DFT results

SrSc2O2 [C2/m] by r2SCAN meta-GGA → conventional cell volume (40 atoms) 854.4 Å³
B3 beryllium selenide by GFN1-xTB (tight binding) → unit cell volume 136.1 Å³, number of formula units Z 4